Calculated properties

## cubic AlCoMn₂ [F4̄3m], dilute Ru dopant
r²SCAN results
remark: it replaces Co
solution energy E_sol at solute saturation: 0.25 eV
volume change: 5.4 Å³ per solute atom